Calculated properties

At the r²SCAN+rVV10 level, monoclinic NaSn2Br5 (C2/c) shows a formation energy of -1.06 eV/atom.
At the r²SCAN+rVV10 level, CsPbScO4 (P21/m) shows a formation energy of -2.20 eV/atom.
According to r2SCAN, monoclinic RbTlTi2O5 (Cm) has a formation energy of -2.68 eV/atom.
According to PBEsol, tetragonal SrAg2Sn2 (I4/mmm) has a formation energy of -0.40 eV/atom.